Computed values

lead tin cadmium selenide (PbSnCdSe3) [I4mm]; PET-MAD-S 1.6 (machine-learned potential); unit cell volume 323.6 Å³; number of formula units Z 2; volume per atom 26.96 Å³
intermetallic CaLaAu2 [Fm-3m]; HSE12s+SOC; unit cell volume (Z = 4) 409.6 Å³
intermetallic Sc4PdAu3Ag4 [Imm2]; PBEsol; unit cell volume (24 atoms) 425.0 Å³; volume per atom 17.71 Å³
YPtAsO6 [P312]; r²SCAN; unit cell volume (Z = 1) 106.6 Å³